Simulation summary

With r²SCAN+rVV10, we obtain for orthorhombic CaBiO2Cl in Cmcm a theoretical density of 5.78 g/cm3, an energy relative to competing phases of 16 meV atom⁻¹ and an E_coh of 4.63 eV per atom.
Calculations on rock salt PbTe with GGA-PBEsol yield a theoretical density of 8.346 g/cm3, a mean nearest-neighbor separation of 3.217 Å, a lattice parameter along the a axis of 6.435 Å and a Pb-site bond length averaged over the 6 nearest neighbours of 3.217 Å. Experiment gives it a density of 8.16 g/cm³ (altaite, 293 K) and a = 6.46 Å (cubic, 298 K).
With GGA-PBE, we obtain for cubic NiPt in Pm-3m (at a pressure of 1.5 GPa) a density of states within about 0.2 eV of the Fermi energy of 1.665 states/eV per atom and an average Fermi velocity of 3.239 10⁵ m/s.
With PET-OMat-S (machine-learned potential), we obtain for orthorhombic SnSiO4 in Cmmm an atomic volume of 10 Å^3/atom.
Calculations on monoclinic Sn2PbMg3Se6 in C2/m with PET-OMat-S (machine-learned potential) yield a G_VRH of 27.59 GPa, a polycrystalline Young's modulus (Hill) of 70.86 GPa, a highest zone-center phonon frequency of the computed cell of 218.9 cm-1, an energy of mixing ΔE_mix (reference states: PbMgSe2 and SnMgSe2, both in space group R-3m) of 0.657 meV atom⁻¹, a ν_H of 0.284 and a longitudinal wave velocity of the polycrystalline aggregate of 4.071 km/s.
Calculations on tetragonal Tl5Se2Cl in I4/mcm with HSE yield a computed bandgap energy of 0.3 eV.
With GLLB-SC, we obtain for trigonal In2AlN3 in P-3m1 a computed bandgap energy of 2.1 eV.
Calculations on CaHf2S4 in P2/m with r²SCAN yield an atomic volume of 21 Å^3/atom.